First-principles data

| Crystal | Symmetry | Theory | Result |
|---|---|---|---|
| Rh2As | Fm-3m | DFT-r2SCAN | volumetric mass density 10.11 g/cm^3; E_compound − E_competing phases -116 meV atom⁻¹; cohesive energy Ec 5.11 eV per atom; electronic density of states at the Fermi level N(EF) 0.34 per eV per atom |
| orthorhombic Al2ScN3 | Cmc21, #36 | DFT-r2SCAN | volumetric mass density 3.39 g/cm^3; E_compound − E_competing phases 119 meV atom⁻¹; cohesive energy Ec 5.96 eV per atom |
| hexagonal Ga2Y | P6/mmm, #191 | r²SCAN+rVV10 | volumetric mass density 6.14 g/cm^3; E_compound − E_competing phases -63 meV atom⁻¹; cohesive energy Ec 4.26 eV per atom; electronic density of states at the Fermi level N(EF) 0.36 per eV per atom |
| monoclinic Zr3CuTe6 | C2/m, #12 | DFT-PBEsol | volumetric mass density 6.62 g/cm^3; electronic density of states at the Fermi level N(EF) 0.44 per eV per atom |